Calculated properties

| crystal | space group | system | measured | functional | remark | result |
|---|---|---|---|---|---|---|
| Tl3RbS2 | P-4m2 | at 0.5 GPa | - | DFT-HSE06 | - | lowest optical phonon at the zone centre (negative if imaginary) -87.82 cm⁻¹ |
| Sr₂NbO₄ | I4/mmm | external pressure of 10 GPa | - | DFT-PBEsol | - | lowest optical phonon at the zone centre (negative if imaginary) 111.3 cm⁻¹ |
| ZnRh₂ | Fd3̄m | - | - | DFT-HSE06 | - | lowest optical phonon at the zone centre (negative if imaginary) -117.3 cm⁻¹ |
| HfNbSi2C4 | P3m1 | - | - | DFT-HSE06 | - | lowest optical phonon at the zone centre (negative if imaginary) 59.93 cm⁻¹ |
| Zr2S | P63/mmc | +0.75% uniaxial strain along [0001] | - | PET-OMAD-S (machine-learned potential) | - | lowest optical phonon at the zone centre (negative if imaginary) 63.93 cm⁻¹ |
| Al₅P₃Se₃ | Pmm2 | - | - | PET-MAD-S 1.6 (machine-learned potential) | - | lowest optical phonon at the zone centre (negative if imaginary) 59.90 cm⁻¹; mean lattice thermal conductivity at 300 K 15.88 W/(m K); mean lattice thermal conductivity at 300 K with a single isotope of each element 16.97 W/(m K) |
| copper(I) tetracyanoborate | P4̄3m | -4.5% [001] uniaxial strain, lateral dimensions fixed | - | r²SCAN+D4 | - | lowest optical phonon at the zone centre (negative if imaginary) 10.22 cm⁻¹; mean electronic relative permittivity 3.246; long-wavelength refractive index (mean over directions) 1.802; birefringence (extraordinary less ordinary index) -0.035 |
| MnHgSeTe | P3m1 | - | - | DFT-r2SCAN | not the ground state | lowest optical phonon at the zone centre (negative if imaginary) 18.45 cm⁻¹ |
| MgZn4S3Se2 | R3m | - | - | DFT-r2SCAN | - | lowest optical phonon at the zone centre (negative if imaginary) 40.53 cm⁻¹; mean electronic relative permittivity 5.395; long-wavelength refractive index (mean over directions) 2.323 |
| ordered Sr₀.₅Ca₀.₅AgAuSi₂ | C222 | lattice parameters set to SrCaAg₂Cu₂Si₄ values | - | MACE-MPA-0 (machine-learned potential) | - | lowest optical phonon at the zone centre (negative if imaginary) 64.03 cm⁻¹ |
| Ni2AuAl | F-43m | - | - | MACE-MPA-0 (machine-learned potential) | - | lowest optical phonon at the zone centre (negative if imaginary) 113.4 cm⁻¹ |
| La₂AgAl₇ | P4̄m2 | - | - | DFT-PBEsol | - | lowest optical phonon at the zone centre (negative if imaginary) 53.93 cm⁻¹; resistivity from phonons at 300 K (in the basal plane) 38.91 μΩ cm; resistivity from phonons at 300 K (along c) 50.52 μΩ cm; electron-phonon coupling constant λ 0.262; electrons' mean free path at 300 K 8.524 nm |
| 3C-SiC | F-43m | +1% biaxial strain in the (111) plane | - | DFT-PBEsol | - | lowest optical phonon at the zone centre (negative if imaginary) 768.7 cm⁻¹ |
| ordered Hf₀.₅Ti₀.₅N | Pmmn | - | - | PET-OMat-S (machine-learned potential) | - | lowest optical phonon at the zone centre (negative if imaginary) 120.1 cm⁻¹ |
| KRhS2 | P-3m1 | - | - | PET-OMAD-S (machine-learned potential) | - | lowest optical phonon at the zone centre (negative if imaginary) 99.83 cm⁻¹ |
| Sb2AlP2As | P-3m1 | - | - | SG4 | - | lowest optical phonon at the zone centre (negative if imaginary) 69.19 cm⁻¹ |
| W4AuGeC2 | P-6m2 | - | - | DFT-r2SCAN | - | lowest optical phonon at the zone centre (negative if imaginary) 57.56 cm⁻¹ |
| BaNi₃O₄ | Cmmm | lattice parameters set to BaCu₃O₄ values | - | MACE-MPA-0 (machine-learned potential) | - | lowest optical phonon at the zone centre (negative if imaginary) 70.32 cm⁻¹ |
| V₂CrFe | Fm3̄m | - | - | HISS | - | lowest optical phonon at the zone centre (negative if imaginary) 290.2 cm⁻¹ |
| Ta₃RuCd₂ | P4/mmm | - | - | PET-OMat-S (machine-learned potential) | - | lowest optical phonon at the zone centre (negative if imaginary) 57.15 cm⁻¹ |
| BaInGa₂Ge | Imm2 | - | - | DFT-PBEsol | - | lowest optical phonon at the zone centre (negative if imaginary) 61.87 cm⁻¹; electron-phonon coupling constant λ 0.413; electrons' mean free path at 300 K 8.666 nm |
| Sr₂AuZn | Amm2 | - | - | PET-MAD-S 1.6 (machine-learned potential) | - | lowest optical phonon at the zone centre (negative if imaginary) 78.06 cm⁻¹ |
| Li₄AgI₅ | R3m | - | - | PET-OMat-S (machine-learned potential) | - | lowest optical phonon at the zone centre (negative if imaginary) 14.80 cm⁻¹ |
| ordered Mg₀.₅Zn₀.₅SnAs₂ | I4̄ | biaxially strained by +2% in the (100) plane, cell otherwise fixed | - | DFT-r2SCAN | - | lowest optical phonon at the zone centre (negative if imaginary) 68.75 cm⁻¹ |
| Au₃AgZn₂ | P4/mmm | - | - | MACE-MPA-0 (machine-learned potential) | - | lowest optical phonon at the zone centre (negative if imaginary) 46.49 cm⁻¹ |
| cobalt zirconium hexafluoride | R3̄ | - | - | SevenNet-l3i5 (machine-learned potential) | doubtful | lowest optical phonon at the zone centre (negative if imaginary) 15.34 cm⁻¹ |
| Ni3Ga | Pm-3m | - | - | DFT-r2SCAN | - | lowest optical phonon at the zone centre (negative if imaginary) 183.6 cm⁻¹ |
| Na₆CrS₄ | P6₃mc | - | - | PET-OMat-S (machine-learned potential) | - | lowest optical phonon at the zone centre (negative if imaginary) 37.17 cm⁻¹ |
| La3Y3InGa2Ge3 | C2 | - | - | PET-OMat-S (machine-learned potential) | - | lowest optical phonon at the zone centre (negative if imaginary) 65.59 cm⁻¹ |
| barium hexafluoropalladate(IV) | Fm3̄m | - | - | DFT-r2SCAN | - | lowest optical phonon at the zone centre (negative if imaginary) -31.31 cm⁻¹; mean electronic relative permittivity 2.196; long-wavelength refractive index (mean over directions) 1.482; birefringence (extraordinary less ordinary index) 0.000 |
| La₂Mn₂O₃S₂ | I4/mmm | lattice parameters set to La₂Fe₂O₃S₂ values | - | PET-OMat-S (machine-learned potential) | - | lowest optical phonon at the zone centre (negative if imaginary) 17.76 cm⁻¹ |
| θ-Al2O3 | C2/m | - | Al2O3 (alumina): thermal conductivity = 36 W/(m K) (ceramic, 300 K) | DFT-r2SCAN | - | lowest optical phonon at the zone centre (negative if imaginary) 197.3 cm⁻¹; mean lattice thermal conductivity at 300 K 38.04 W/(m K); mean lattice thermal conductivity at 300 K with a single isotope of each element 38.10 W/(m K) |